Computed values

With r2SCAN meta-GGA, we obtain for rhombohedral Y3MgSc3S8 (R-3m) an interband contribution to ε_2 at 0.5 eV of 6.6, an interband contribution to ε_2 at 0.75 eV of 2.1, an interband contribution to ε_2 at 1 eV of 1.4, an interband contribution to ε_2 at 1.25 eV of 2.8, an interband contribution to ε_2 at 1.5 eV of 3.7 and an interband contribution to ε_2 at 2 eV of 1.5. With r2SCAN+rVV10, we obtain for a K(110)/CaF2(110) stack (remark: this method failed a lab check: a work of adhesion's change between two substrates) an ideal work of separation of 0.37 J m-2, an adhesion work (no more than twice the surface energy of the metal) of 0.26 J m-2 and a Young's contact angle of 0 deg. Calculations on a neutral V_Ir center in orthorhombic TiIrGe (Pnma) (simulation box of 24 atoms) with HSE06 hybrid DFT yield an electronic DOS in a window of about ±0.4 eV centered on the Fermi energy of 0.442 states/eV per atom. With r2SCAN+rVV10, we obtain for orthorhombic KAl2GeAs (Pnma) a formation energy per atom of -0.40 eV/atom. With HSE06 hybrid DFT, we obtain for monoclinic Li4RhGeO6 (C2) a highest Rh on-site moment magnitude within atom-centered spheres of 0.57 μ_B and a highest O on-site moment magnitude within atom-centered spheres of 0.11 μ_B. With r2SCAN+SOC, we obtain for trigonal TiWP2 (P-3m1) an electronic DOS in a window of about ±0.2 eV centered on the Fermi energy of 0.386 states/eV per atom and a Fermi velocity averaged over the Fermi surface of 3.136 10⁵ m/s. With MACE-MPA-0 (machine-learned potential), we obtain for trigonal Nb2TiSiC4 (P3m1) a V/N of 13.0 Å3/atom. With DFT (PBEsol), we obtain for Ti6ZnGa (Pm-3) a Poisson's ratio (Hill) of 0.250, a polycrystalline longitudinal elastic wave velocity v_l of 6.318 km s⁻¹, a transverse wave speed c_T in a polycrystalline solid of 3.650 km s⁻¹ and a Θ_D (elastic) of 483.1 K. With r2SCAN + spin-orbit coupling, we obtain for trigonal Sr2CaBi2 (P-3m1) (remark: The undoped crystal's own electrons and holes change the coefficient by 10 μV/K or more up to 10¹⁸ per cm³ at 600 K and up to 10¹⁹ at 900 K, and the second set's often at heavier doping and lower temperature too. Those values hang on the gap, and on giving electrons and holes the same relaxation time. r2SCAN usually makes a gap too narrow. HSE06 gives these bands a gap of 0.32 eV) an intrinsic Seebeck coefficient at room temperature of -218 uV/K, an intrinsic Seebeck coefficient at 600 K of -104 uV/K and an intrinsic Seebeck coefficient at 900 K of -72 uV/K. Calculations on monoclinic Rb2Na2GeS4 (C2/c) with r2SCAN+rVV10 yield a mean Bader atomic volume of rubidium of 29.7 Å³, a mean Bader atomic volume of sodium of 10.3 Å³, a mean Bader atomic volume of germanium of 12.9 Å³ and a mean Bader atomic volume of sulfur of 38.4 Å³. With r2SCAN meta-GGA, we obtain for monoclinic Cd3O2Cl2 (P2_1/c) a formation energy per atom of -1.31 eV/atom. With HSE06 + spin-orbit coupling, we obtain for holes in perovskite SrTaO2N (I4/mcm) a Seebeck coefficient α for a doping density of 1e+18/cm³ at 900 K of 673 uV/K, a Seebeck coefficient α for a doping density of 1e+19/cm³ at 900 K of 476 uV/K, a Seebeck coefficient α for a doping density of 1e+20/cm³ at 900 K of 286 uV/K and a Seebeck coefficient α for a doping density of 1e+21/cm³ at 900 K of 137 uV/K. With r2SCAN meta-GGA, we obtain for rhombohedral SrMgAu2 (R-3m) an ε_1 at 633 nm of -9.1 and an imaginary part of the relative permittivity at 633 nm of 9.4. With the Boltzmann equation for a metal (r2SCAN, scaled by Ziman's formula, with PBEsol's spin-orbit correction), we obtain for orthorhombic HfTaB2 (Amm2) (spin-orbit: if heavy) a ρ_ph(77 K) from Ziman's resistivity formula of 1.30 μΩ·cm. Calculations on the ferroelectric orthorhombic HfO2(100)/cubic C(100) heterojunction with r2SCAN+rVV10 with HSE06 band edges yield a hole barrier from the film into the substrate of -3.48 eV and an electron barrier from the substrate into the film of -2.74 eV. In the lab, the interface of C with HfO2 shows a valence band offset of 2.6 eV (C's edge is the higher, 120 C ALD film on H-terminated diamond) and a conduction band offset of 2.7 eV (in size, 120 C ALD film on H-terminated diamond). With r2SCAN meta-GGA, we obtain for rhombohedral GeTa3(PO4)6 (R3) a VB effective density of states at room temperature of 5.8e+20 cm^-3. With r2SCAN+rVV10, we obtain for triclinic In2SiS3 (P-1) a stiffness matrix element C11 of 32.8 GPa, a stiffness matrix element C12 of 9.9 GPa, a stiffness matrix element C13 of 10.9 GPa, a stiffness matrix element C22 of 30.3 GPa, a stiffness matrix element C23 of 9.9 GPa and a stiffness matrix element C33 of 44.2 GPa. With r2SCAN meta-GGA, we obtain for rhombohedral MgS (R3m) a nearest-neighbour bond length d(Mg–S) of 2.45 Å. Calculations on Ba4OCl6 (P63mc) with r2SCAN+rVV10 shifted to the HSE06 gap yield a direct optical absorption onset E_onset at 1 μm⁻¹ of 6.19 eV, a calculated E_onset − E_g of 0.23 eV, a direct optical absorption onset E_onset at 10 μm⁻¹ of 6.59 eV, a direct-transition absorption coefficient α(589 nm) of 0.00 per μm and an ideal solar cell efficiency η (thickness L = 0.5 μm, direct absorption) of 0.0 %. Calculations on P-4m2 AlInP2(112) [zincblende (110)] on I-42d CuInS2(110), fit 2 with r2SCAN+rVV10 with HSE06 band edges (remark: not checked against measurements) yield a hole barrier from the film into the substrate of 0.00 eV and an electron barrier from the substrate into the film of 0.99 eV. Calculations on tetragonal ScRhCuSi2 (I-4m2) with r2SCAN meta-GGA yield a G of 58.2 GPa, a Young's modulus of elasticity of 155 GPa, a Poisson's ratio of 0.33, a theoretical density of 5.94 g cm⁻³, an incompressibility K of 148 GPa and a universal anisotropy index A^U of 0.21. Calculations on orthorhombic MgCrO3 (Pnma) with r2SCAN+U yield a hull distance of 118 meV/atom and a theoretical density of 4.45 g cm⁻³. Calculations on rhombohedral Sn3Se5 (R-3m) with r2SCAN+rVV10 yield a theoretical density of 5.97 g cm⁻³, a signed distance to the hull of all other phases (positive above) of 24 meV/atom, a cohesion energy of 3.42 eV/atom and a density of states at the Fermi level of 0.25 per eV per atom. With DFT (PBEsol), we obtain for tetragonal Sc3Zn2Cd (P4/mmm) (at the lattice parameters of Sc3Zn2In) a ρλ figure of merit for c-axis transport of 13.43 10⁻¹⁶ Ω m². With r2SCAN meta-GGA, we obtain for Sr9Sn3O2 (P-3m1) a calculated lowest direct bandgap of 0.22 eV and a calculated SOC-corrected band gap of 0.11 eV. Calculations on orthorhombic BaAgAl2 (Cmcm) with r2SCAN meta-GGA yield an interband contribution to ε_2 at 0.5 eV of 42, an interband contribution to ε_2 at 0.75 eV of 23, an interband contribution to ε_2 at 1 eV of 20, an interband contribution to ε_2 at 1.25 eV of 15, an interband contribution to ε_2 at 1.5 eV of 14 and an interband contribution to ε_2 at 2 eV of 16. Calculations on hexagonal Ca3NiAl3Sn2 (P-62m) with r2SCAN meta-GGA yield a G of 43.6 GPa, a Young's modulus of elasticity of 106 GPa, a Poisson's ratio of 0.21, a theoretical density of 4.13 g cm⁻³, an incompressibility K of 60.9 GPa and a universal anisotropy index A^U of 0.30. Calculations on monoclinic Be2CoCl6 (C2/c) with HSE06 hybrid DFT yield a calculated energy band gap of 4.64 eV. With r2SCAN meta-GGA, we obtain for tetragonal La2Ni4InGe3 (P-4m2) a CIE L* of 74, an a* of 1, a color parameter b* of 8 and a C* of 8. Calculations on orthorhombic BaYAuTeSe2 (Cmcm) with r2SCAN+rVV10 yield a nearest-neighbour bond length d(Au–Se) of 2.62 Å, a nearest-neighbour bond length d(Au–Te) of 2.77 Å, a nearest-neighbour bond length d(Y–Se) of 2.92 Å and a nearest-neighbour bond length d(Ba–Se) of 3.35 Å. Calculations on rhombohedral Sc8P3Te4S (R-3m) with r2SCAN meta-GGA yield a G of 56.2 GPa, a Young's modulus of elasticity of 137 GPa, a Poisson's ratio of 0.22, a theoretical density of 4.74 g cm⁻³, an incompressibility K of 82.9 GPa and a universal anisotropy index A^U of 0.37. Calculations on a (10-10)-oriented trigonal FeCo3Pd2 surface (P-3m1) (9.0 Å thick) with r2SCAN+rVV10 (remark: doubtful: it includes the strain energy of another functional's geometry) yield a γ_surf of 2.17 J m-2.